First-principles data

| crystal | space group | case | functional | paramagnetic gap from the DMFT optics calculation [eV] | DMFT-calculated reflectivity R at λ = 5000 nm [%] | optical absorption coefficient α at λ = 5000 nm (DMFT) [per μm] | DMFT optical conductivity integrated up to 0.5 eV, normalized to the band-structure value [%] | DMFT solar absorptance of a flat surface [%] | T_vis of a 10 nm metal film from DMFT [%] |
|---|---|---|---|---|---|---|---|---|---|
| HfTi3N5 | C2/m, monoclinic | double counting: following, bands: r2scan, kelvin: 600, wavelength: 5000 | r2SCAN+DMFT at 600 K with no U on the anions | 0.0 | 75 | 24.2 | 94 | 67 | 65 |